| compound | symmetry | theory | formation energy [eV/atom] |
|---|---|---|---|
| VTl$_3$Se$_2$S$_2$ | Fmm2 | PBEsol | -0.54 |